{"compound": "AlB2-type YB₂", "method": "r2SCAN-L", "cell volume V [Å³]": 36.15, "number of formula units Z": 1}